## cubic GaFe4Ta (F-43m)
DFT (r2SCAN) results
volume scaling exponent of the magnetic moment: 1.61
bulk modulus −V(∂P/∂V): 163 GPa

## tetragonal CoFe3 (I4/mmm)
DFT (r2SCAN) results
volume scaling exponent of the magnetic moment: 0.41
bulk modulus −V(∂P/∂V): 200 GPa

## tetragonal BiY2 (I4/mmm)
r2SCAN+rVV10 results
volume scaling exponent of the magnetic moment: 2.99
bulk modulus −V(∂P/∂V): 55.7 GPa

## rhombohedral Fe8HfSc3 (R3m)
DFT (r2SCAN) results
volume scaling exponent of the magnetic moment: 0.90
bulk modulus −V(∂P/∂V): 135 GPa

## orthorhombic LaCaSi2 (Pmc2_1)
DFT (r2SCAN) results
volume scaling exponent of the magnetic moment: 0.28
bulk modulus −V(∂P/∂V): 64.6 GPa

## tetragonal Pt5Ni4 (I4/mmm)
DFT (r2SCAN) results
volume scaling exponent of the magnetic moment: 0.86
bulk modulus −V(∂P/∂V): 236 GPa

## triclinic PtCoCa2O6 (P-1)
r2SCAN+U results
volume scaling exponent of the magnetic moment: 0.53
bulk modulus −V(∂P/∂V): 163 GPa

## orthorhombic Al2InBa8 (Immm)
DFT (r2SCAN) results
volume scaling exponent of the magnetic moment: 4.59
bulk modulus −V(∂P/∂V): 14.5 GPa

## tetragonal Co2Mn4GeSi (P-4m2)
DFT (r2SCAN) results
volume scaling exponent of the magnetic moment: 1.39
bulk modulus −V(∂P/∂V): 136 GPa

## tetragonal NbYSi (I4/mmm)
DFT (r2SCAN) results
volume scaling exponent of the magnetic moment: 0.00
bulk modulus −V(∂P/∂V): 106 GPa

## cubic ZnGd (Pm-3m)
DFT (r2SCAN) results
volume scaling exponent of the magnetic moment: 0.03
bulk modulus −V(∂P/∂V): 61.1 GPa

## tetragonal Rh3CoTi4 (P4/mmm)
DFT (r2SCAN) results
volume scaling exponent of the magnetic moment: 2.93
bulk modulus −V(∂P/∂V): 193 GPa

## CoNi8 (I4/mmm)
DFT (r2SCAN) results
volume scaling exponent of the magnetic moment: 0.44
bulk modulus −V(∂P/∂V): 224 GPa

## tetragonal ZnPd6Mo (P4/mmm)
DFT (r2SCAN) results
volume scaling exponent of the magnetic moment: 3.12
bulk modulus −V(∂P/∂V): 192 GPa

## tetragonal CuFe4Zr5 (P4/mmm)
DFT (r2SCAN) results
volume scaling exponent of the magnetic moment: 2.93
bulk modulus −V(∂P/∂V): 106 GPa

## triclinic V3Fe2CuO12 (P-1)
r2SCAN+U results
volume scaling exponent of the magnetic moment: 0.05
bulk modulus −V(∂P/∂V): 69.8 GPa

## tetragonal Al2Pd3Mn (P4/mmm)
DFT (r2SCAN) results
volume scaling exponent of the magnetic moment: 0.40
bulk modulus −V(∂P/∂V): 152 GPa

## Ni3Cu (Pm-3m)
DFT (r2SCAN) results
volume scaling exponent of the magnetic moment: 1.03
bulk modulus −V(∂P/∂V): 206 GPa

## tetragonal GaRu5V4 (P4/mmm)
DFT (r2SCAN) results
volume scaling exponent of the magnetic moment: 4.15
bulk modulus −V(∂P/∂V): 250 GPa

## trigonal IrBiCaO6 (P-31c)
DFT (r2SCAN) results
volume scaling exponent of the magnetic moment: -0.38
bulk modulus −V(∂P/∂V): 89.7 GPa

## monoclinic FeBiLaCaO6 (Pc)
r2SCAN+U results
volume scaling exponent of the magnetic moment: 0.11
bulk modulus −V(∂P/∂V): 148 GPa

## cubic Co6La12Sb (Im-3)
DFT (r2SCAN) results
volume scaling exponent of the magnetic moment: 3.68
bulk modulus −V(∂P/∂V): 38.3 GPa

## Zr2FeCo3 (P63/mmc)
DFT (r2SCAN) results
volume scaling exponent of the magnetic moment: 1.45
bulk modulus −V(∂P/∂V): 150 GPa

## LaMg2Co9 (R-3m)
DFT (r2SCAN) results
volume scaling exponent of the magnetic moment: 0.61
bulk modulus −V(∂P/∂V): 117 GPa

## Fe6GaB2 (Immm)
DFT (r2SCAN) results
volume scaling exponent of the magnetic moment: 0.76

## NbCoNiGa (F-43m)
DFT (r2SCAN) results
volume scaling exponent of the magnetic moment: 0.99

## orthorhombic NiFe4 (Fmmm)
DFT (r2SCAN) results
volume scaling exponent of the magnetic moment: 0.43
bulk modulus −V(∂P/∂V): 192 GPa
measured: Fe0.8Ni0.2 (alloy, ε (hcp), P63/mmc): bulk modulus 171.8 GPa (high-pressure phase, extrapolated to zero pressure, diamond-anvil XRD)

## tetragonal PtMnCaGe2 (I-4m2)
DFT (r2SCAN) results
volume scaling exponent of the magnetic moment: 0.52
bulk modulus −V(∂P/∂V): 93.3 GPa

## tetragonal Sn3Co (I4_1/acd)
DFT (r2SCAN) results
volume scaling exponent of the magnetic moment: 5.22
bulk modulus −V(∂P/∂V): 48.6 GPa

## monoclinic NbZnSr2O6 (P2_1/c)
DFT (r2SCAN) results
volume scaling exponent of the magnetic moment: 0.36
bulk modulus −V(∂P/∂V): 138 GPa

## CoRhS4 (P21/c)
DFT (r2SCAN) results
volume scaling exponent of the magnetic moment: 0.15
bulk modulus −V(∂P/∂V): 125 GPa

## monoclinic Pt7Rh5 (C2/m)
DFT (r2SCAN) results
volume scaling exponent of the magnetic moment: 7.79
bulk modulus −V(∂P/∂V): 244 GPa